Calculated properties

Within DFT (r2SCAN), the (100) facet of monoclinic strontium platinum iridium oxide (Sr2PtIrO6) (C2/m, monoclinic) (outermost layer Sr, subsurface O, from the bulk band edges) (remark: The ionisation energy lies outside the usual range, so it may be wrong) is found to have a surface ionization energy of 1.09 eV.
Within r²SCAN+rVV10, triclinic TeSO5(010) surface (P-1, triclinic) (outermost layer a half layer of O, subsurface a half layer of O, a half layer of O and O, from the bulk band edges) is found to have a surface ionization energy of 8.57 eV.
The (110) surface of Rb2NaCoF6 (Immm) (ending in half a plane of Rb over F, from the bulk band edges) was studied in r²SCAN+U, where its surface ionization energy equals 5.98 eV.
Within r²SCAN+U+rVV10, the (1-10) surface of CoC8O4F4·4H2O (P-1) (ending in half a plane of O over H, from the bulk band edges) is found to have a surface ionization energy of 6.19 eV.
orthorhombic Sc2GeS4(001) surface (Pnma, orthorhombic) (outermost layer S, subsurface Ge, from the bulk band edges) was studied in hybrid DFT (HSE06), where its surface ionization energy equals 6.11 eV.
orthorhombic Cu3PSe2S2(100) surface (Pmn2_1, orthorhombic) (outermost layer a half layer of Cu, subsurface S, from the bulk band edges) was studied in DFT (r2SCAN), where its surface ionization energy equals 5.61 eV.
orthorhombic Rb2SiAs2(010) surface (Ibam, orthorhombic) (outermost layer Rb, subsurface As, from the bulk band edges) was studied in hybrid DFT (HSE06), where its surface ionization energy equals 2.57 eV.
The (110) surface of willemite-II Si3N4 (I-43d) was studied in DFT (r2SCAN), where its surface ionization energy equals 7.36 eV.
Within r²SCAN+rVV10, the (100) facet of monoclinic lead palladium bromide (Pb2PdBr6) (P2_1/c, monoclinic) (outermost layer Br, subsurface Pb, from the bulk band edges) is found to have a surface ionization energy of 6.64 eV.
hexagonal BeScCF(10-10) surface (P6_3mc, hexagonal) was studied in DFT (r2SCAN), where its surface ionization energy equals 4.30 eV.
Within DFT (r2SCAN), tetragonal AlAsO4(100) surface (I-4, tetragonal) (outermost layer O, subsurface O and AlAs, from the bulk band edges) is found to have a surface ionization energy of 10.48 eV.
Within DFT (r2SCAN), tetragonal ZnSrPF(102) surface (P4/nmm, tetragonal) is found to have a surface ionization energy of 3.65 eV.
monoclinic ZnGeAsP(010) surface (Cc, monoclinic) (outermost layer ZnGeAsP, subsurface ZnGeAsP, from the bulk band edges) was studied in hybrid DFT (HSE06), where its surface ionization energy equals 5.43 eV.
The (100) surface of CdVO3 (Pnma) (14.3 Å film) was studied in r²SCAN+D3(BJ), where its surface ionization energy equals 3.99 eV.
Within r²SCAN+rVV10, the (0001) facet of rhombohedral manganese sulfide (MnS) (R-3m, rhombohedral) is found to have a surface ionization energy of 5.93 eV.
The (110) facet of parakeldyshite (ZrNa2Si2O7) (P-1, triclinic) (outermost layer O, subsurface Na, from the bulk band edges) was studied in DFT (r2SCAN), where its surface ionization energy equals 6.41 eV.
The (100) facet of monoclinic sodium yttrium bromide (NaYBr4) (P2/c, monoclinic) was studied in DFT (r2SCAN), where its surface ionization energy equals 7.73 eV.
Within hybrid DFT (HSE06), scheelite-type ZrSiO4(101) surface (outermost layer ZrO, subsurface O, from the bulk band edges) is found to have a surface ionization energy of 7.26 eV.
B-Ta2O5(20-1) surface (outermost layer O, subsurface O (out of 3 O), Ta, O, 2 O (out of 3 O) and Ta, from the bulk band edges) was studied in DFT (r2SCAN), where its surface ionization energy equals 9.65 eV.
The (100) facet of orthorhombic barium calcium zinc phosphide (BaCaZnP2) (Cmc2_1, orthorhombic) (film thickness 8.3 Å) was studied in HSE12s+SOC, where its surface ionization energy equals 3.74 eV.
hexagonal Sc2H3P3O9(10-10) surface (P6_3/m, hexagonal) (outermost layer H, subsurface P, from the bulk band edges) was studied in DFT (r2SCAN), where its surface ionization energy equals 7.53 eV.
Within DFT (r2SCAN), triclinic Pd3As2O8(001) surface (P-1, triclinic) (outermost layer O, subsurface PdO, from the bulk band edges) is found to have a surface ionization energy of 5.82 eV.
The (101) surface of Bi2Cu2O2TeSe (P4mm) (ending in Se over Cu, from the bulk band edges) was studied in hybrid DFT (HSE06), where its surface ionization energy equals 5.10 eV.
monoclinic C6H12CaMnO12(11-1) surface (C2/c, monoclinic) (outermost layer H (out of CaCH2O), subsurface O, HO (out of H2O), H (out of H2O), CaCHO (out of CaCH2O) and HO, from the bulk band edges) was studied in r²SCAN+U+rVV10, where its surface ionization energy equals 5.83 eV.
A freestanding sheet of monoclinic B7N4P3 (Cm, monoclinic) (layer count 1) was studied in TASK, where its surface ionization energy equals 3.77 eV.
monoclinic SmKP4O12(110) surface (C2/c, monoclinic) (outermost layer O, subsurface Sm, from the bulk band edges) was studied in hybrid DFT (HSE06) (remark: 4f levels left out), where its surface ionization energy equals 8.41 eV.
rhombohedral ZnB9N(10-11) surface (R-3m, rhombohedral) (outermost layer 3 B, subsurface B, from the bulk band edges) was studied in hybrid DFT (HSE06), where its surface ionization energy equals 4.77 eV.
Within r²SCAN+rVV10, the (102) facet of tetragonal niobium vanadium oxide (NbV3O10) (P-4m2, tetragonal) (outermost layer O (out of VO), subsurface O (out of NbO3), a half layer of O, VO2 (out of VO3), V and VO, from the bulk band edges) is found to have a surface ionization energy of 8.00 eV.
Within hybrid DFT (HSE06), trigonal Sr3Se2S(10-12) surface (P-3m1, trigonal) (outermost layer Sr3Se2S, subsurface Sr3Se2S, from the bulk band edges) is found to have a surface ionization energy of 5.03 eV.
The (001) facet of orthorhombic cesium lanthanum copper selenide (CsLa2CuSe4) (Cmcm, orthorhombic) (outermost layer CsCuSe, subsurface Se, from the bulk band edges) was studied in r²SCAN+rVV10, where its surface ionization energy equals 4.13 eV.
The (110) surface of HgP2 (Pna21) was studied in DFT (r2SCAN), where its surface ionization energy equals 5.02 eV.
The (001) facet of tetragonal lithium scandium fluoride (LiScF4) (I4_1/a, tetragonal) (film thickness 12.5 Å) was studied in r²SCAN+rVV10, where its surface ionization energy equals 9.70 eV.